Calculated properties

r2SCAN+rVV10 predicts that In1 Nb4 Te8 (Imm2, orthorhombic) has an average QTAIM charge of In of 0.77 e, an average QTAIM charge of Nb of 1.15 e and an average QTAIM charge of Te of -0.67 e.

DFT-r2SCAN predicts that perovskite Ti3AlN has a shortest Ti–N bond length of 2.06 angstrom and a shortest Ti–Al bond length of 2.91 angstrom.

DFT-PBEsol predicts that Ca2 Ga6 Ge1 Si1 (Amm2, orthorhombic) has a mean density of states in a window of roughly ±0.2 eV centred on EF of 0.257 states/eV per atom.

DFT-r2SCAN gives Ag1 Cu4 Ga2 Li1 S8 (Amm2, orthorhombic) (at 15 GPa) a ρ_calc of 4.906 g/cc, a mean nearest-neighbor separation of 2.184 angstrom, a smallest first-neighbour distance of copper of 2.160 angstrom, a distance from Cu to its farthest first-shell neighbor of 2.176 angstrom and a ΔV/V0 of -14.30 %.

r2SCAN+rVV10 gives InSbSe (Cm) (at 600 K) a median vg (heat carriers, lowest-κ direction) of 1.1 km/s and a median relaxation time τ of the heat carriers in the most thermally resistive direction of 19 ps.

DFT-PBEsol gives Al1 C1 Ga1 N1 Y6 (F-43m, cubic) a bulk elastic modulus of 90 GPa.

DFT-PBEsol gives ordered Mg0.5Zn0.5S (I-42d, tetragonal) (at 4 GPa) a theoretical lowest direct bandgap of 2.924 eV.

DFT-r2SCAN gives Nb2 Ni5 (Ibam, orthorhombic) a rigidity modulus of 74 GPa and an E-modulus of 201 GPa.

r2SCAN+rVV10 predicts that Bi6 O12 Te1 (R-3, rhombohedral) has a maximum acousto-optic figure of merit M2 for longitudinal waves of 27.97 10⁻¹⁵ s³/kg, a highest value of the Brillouin figure n⁷p²/(ρv) of 577.7 10⁻⁹ m² s/kg, a pressure derivative of the average refractive index (dn/dP) of 10.79 10⁻³ per GPa and a maximum stress-optic coefficient of 54.2 per TPa.

DFT-r2SCAN gives Ba3 O7 Tc2 (I4/mmm, tetragonal) a ρ_calc of 6.85 g/cc, an energy relative to competing phases of -5 meV per atom and a cohesive energy of 5.72 eV per atom.

r2SCAN with HSE06 band edges predicts that N on S's site in HgBeS2 (I-42d) has a (-1/+1) transition level above the valence band of 0.61 eV and a (-1/+1) transition level below the conduction band of 1.89 eV.

DFT-r2SCAN predicts that Ca2 Ni1 Rh3 Sb4 (P-4m2, tetragonal) has an electric field gradient (EFG) Vzz at calcium nuclei of 0.61 ×10²¹ V/m², a (Vxx − Vyy)/Vzz at the Ca site of 0.56, a magnitude of the Ca quadrupole coupling constant of 0.598 MHz, a position of the highest-frequency peak in the calcium NQR spectrum of 0.124 MHz and an electric field gradient (EFG) Vzz at nickel nuclei of 0.00 ×10²¹ V/m².

DFT-HSE06 predicts that the point defect Ga(In) in amorphous In40O60 (at.%) (mean over sites) (remark: this method failed its lab check; a learned potential made the glass; the carrier often lies away from the defect) has a (0/+1) donor level above the valence band of 0.63 eV and a (0/+1) donor level below the conduction band of 1.49 eV.

DFT-r2SCAN gives Cd3 S1 Te2 (Imm2, orthorhombic) an orientationally averaged effective hole mass (harmonic average) of 0.234 mₑ.

r2SCAN+rVV10 predicts that Cs2Pr2PaS6 (C2/m) has a shortest Pa–S bond length of 2.74 angstrom, a shortest Pr–S bond length of 2.87 angstrom and a shortest Cs–S bond length of 3.51 angstrom.

DFT-PBEsol gives Al4 Co1 Ir5 (P4/mmm, tetragonal) a mean density of states in a window of roughly ±0.2 eV centred on EF of 0.525 states/eV per atom, a near-EF spin polarization of -58.71 % and a maximum atom-resolved spin moment of 1.970 Bohr magnetons.

DFT-PBEsol predicts that Ge2 N4 Sn1 (R3m, rhombohedral) has a bulk elastic modulus of 205 GPa.

DFT-HSE06 predicts that AcIn(PO4)2 (P-3) has a theoretical Eg (direct) of 6.57 eV, a theoretical Eg (with SOC) of 6.24 eV and a theoretical SOC-corrected minimum direct gap of 6.53 eV.

r2SCAN+U predicts that As2 Ni1 O7 Zn1 (P2_1/c, monoclinic) has a maximum local spin magnetic moment μ_spin within a sphere of 1.69 Bohr magnetons and a ΔE (lowest non-altermagnetic order minus lowest altermagnetic order) of -0.5 meV per magnetic atom.

PET-OMat-S+D3(BJ) (machine-learned potential) predicts that RbKLi2Te2 (P4mm) has a volume per atom of 29.7 A^3/atom.

DFT-r2SCAN gives Pd1 Rh9 Ti2 (P4/mmm, tetragonal) a DOS(EF) of 0.87 per eV per atom.

DFT-HSE06 predicts that Al2 As2 Mg1 (R-3m, rhombohedral) has a theoretical Eg (direct) of 1.97 eV.

WC gives Ge1 In1 Zn5 (P4/mmm, tetragonal) (on the lattice of Au5InGe) (remark: doubtful) a mean density of states in a window of roughly ±0.2 eV centred on EF of 0.255 states/eV per atom.

r2SCAN+rVV10 gives amorphous Sn29In28Ga26Si17 oxide (remark: a learned potential made the glass; this method failed its lab check; its conductivities tend to be low) a κAF(100 K) of 0.391 W m-1 K-1, a κAF(150 K) of 0.508 W m-1 K-1, a κAF(200 K) of 0.585 W m-1 K-1, a κAF(250 K) of 0.638 W m-1 K-1, a κAF(400 K) of 0.722 W m-1 K-1 and a κAF(500 K) of 0.748 W m-1 K-1.

DFT-r2SCAN predicts that the Fe1 V3 (110) surface (Pm-3n, cubic) (terminated by V over Fe) has a WF of 3.92 eV.

r2SCAN+rVV10 predicts that ML PtTe2 on a Sc(10-10) electrode (remark: the sheet didn't stay whole) has a Wad (unrelaxed) of 3.77 J/m2, a monolayer–substrate separation of 1.56 angstrom, a WF of the contact of 3.66 eV and a vacuum level change (sheet-covered minus bare surface) of 1.25 eV.

DFT-r2SCAN gives SrScZn2Ga2 (P-3m1) a lightness (L*) of 77, a CIELAB a* (+ red, − green) of 4, a yellowness (b*) of 2 and a CIE 1976 a,b chroma of 4.

HSE06+BSE gives K6OSeS (P-3m1) (2 + 2 superlattice) a lowest direct exciton binding energy of 0.768 eV and a lowest dipole-allowed exciton energy of 2.155 eV.

r2SCAN0 gives Ag2 Ge1 In2 Se6 (Cc, monoclinic) a theoretical E_gap of 2.42 eV. When it is measured, the optical gap is 1.59 eV (single crystal, 200 K).

PET-OMat-S (machine-learned potential) predicts that Hf1 N4 Nb2 V1 (P3m1, trigonal) has a bulk elastic modulus of 293 GPa.

r2SCAN+rVV10 gives Cs2RbPaSe4 (P2/m) (at 300 K) a lattice thermal conductivity κL in the a direction of 0.56 W m-1 K-1, a lattice thermal conductivity along the b axis of 0.86 W m-1 K-1 and a lattice thermal conductivity along the c axis of 0.63 W m-1 K-1.

DFT-r2SCAN predicts that Mn5 Si3 (Cmmm, orthorhombic) has a (ρλ)_max (worst transport axis) of 31.1 ×10⁻¹⁶ Ω m².